{"compound": "In2AsSb", "space_group": "R-3m", "method": "DFT (r2SCAN)", "wavenumber of the lowest-lying optical phonon at the Brillouin zone centre (negative if imaginary) [cm^-1]": 74.20, "average linear thermal expansion coefficient at 300 K [×10⁻⁶ K⁻¹]": 18.94, "Grüneisen constant γ at 300 K": 2.205, "heat capacity at 300 K under constant pressure [J/(mol K)]": 103.04, "S(298.15 K) [J/(mol K)]": 189.96}
{"compound": "Au5La3Si2", "space_group": "Cm, No. 8", "method": "PET-MAD, harmonic, at constant volume, on a structure that the potential relaxed and DFT didn't", "harmonic phonon heat capacity at 298 K calculated with a machine-learned potential [J/(mol K)]": 241}
{"compound": "Na2PaHfTe4", "space_group": "P2/m", "method": "r2SCAN+rVV10", "formation energy relative to the convex hull [meV atom⁻¹]": 62, "cohesive energy (E_coh) [eV/atom]": 4.24, "DOS at the Fermi level [per eV per atom]": 0.43, "unrenormalized Sommerfeld coefficient γ0 [mJ/(mol K²)]": 8.08, "density [g/cm³]": 6.87, "spin-orbit-corrected formation energy per atom [eV/atom]": -1.006}
{"compound": "AlCuYP", "space_group": "P-4m2, No. 115", "method": "PET-MAD, harmonic, on a structure that the potential relaxed and DFT didn't", "upper-to-lower edge frequency ratio of the lowest phonon band gap (machine-learning potential, 1 if no gap)": 1, "ZPE (MLIP) [meV atom⁻¹]": 37.6, "MLIP vibrational entropy S_vib at 298 K [J/(mol K)]": 116.8}
{"compound": "Y4BeI5", "space_group": "C2/m", "method": "r2SCAN+rVV10", "formation energy relative to the convex hull [meV atom⁻¹]": 0.0, "cohesive energy (E_coh) [eV/atom]": 4.01, "DOS at the Fermi level [per eV per atom]": 0.31, "unrenormalized Sommerfeld coefficient γ0 [mJ/(mol K²)]": 7.3, "density [g/cm³]": 5.12, "spin-orbit-corrected formation energy per atom [eV/atom]": -1.144}
{"compound": "PtHg2K3O6", "space_group": "C2/m, No. 12", "method": "DFT (r2SCAN)", "formation energy relative to the convex hull [meV atom⁻¹]": 45, "cohesive energy (E_coh) [eV/atom]": 3.13, "DOS at the Fermi level [per eV per atom]": 0.38, "unrenormalized Sommerfeld coefficient γ0 [mJ/(mol K²)]": 10.7, "density [g/cm³]": 7.47, "spin-orbit-corrected formation energy per atom [eV/atom]": -0.951}
{"compound": "PtGa intermetallic", "method": "DFT (r2SCAN)", "relative volume of formation [%]": -13.7, "enthalpy of formation from the elements [kJ/mol]": -130.4, "signed distance to the convex hull of competing phases (negative if stable) [kJ/mol]": -11.0, "Young's modulus [GPa]": 168, "B0 [GPa]": 191, "G [GPa]": 62}
{"compound": "Pb2Mg3Ba", "space_group": "C2/m, No. 12", "method": "DFT (r2SCAN)", "formation energy relative to the convex hull [meV atom⁻¹]": 16, "cohesive energy (E_coh) [eV/atom]": 2.55, "DOS at the Fermi level [per eV per atom]": 0.29, "unrenormalized Sommerfeld coefficient γ0 [mJ/(mol K²)]": 4.08, "density [g/cm³]": 5.75, "spin-orbit-corrected formation energy per atom [eV/atom]": -0.428}